DFT results

triclinic Tl3AuO6 [P-1] by r2SCANh => formation energy from the elements -0.58 eV/atom
A15 trivanadium silicide by rev-vdW-DF2 => formation energy from the elements -0.46 eV/atom; vs measured: formation enthalpy = -36.9 kcal/mol, or -0.4 eV/atom (298 K)